Q: What does HSE06 + spin-orbit coupling give for electrons in Cu2HgSnTe2S2 in C2?
A: The Seebeck coefficient α for a doping density of 1e+18/cm³ at room temperature is -189 uV/K, the Seebeck coefficient α for a doping density of 1e+19/cm³ at room temperature is -68 uV/K and the Seebeck coefficient α for a doping density of 1e+20/cm³ at room temperature is -52 uV/K.